Calculated properties

[DFT-r2SCAN] PrNi4Cd(111) surface (F-43m), terminated by half a layer of Cd over 3 Ni: vacuum work function = 4.15 eV
[HSE06+D3(BJ)] TaSe2, 2D form, two layers, turned 180°, Se over Se: vacuum work function = 4.75 eV
[DFT-r2SCAN] skutterudite RhP3(100) surface, terminated by P over Rh: vacuum work function = 4.96 eV
[DFT-HSE06] TaW2Mo8(001) surface (C2/m), 11.9 Å film: vacuum work function = 3.99 eV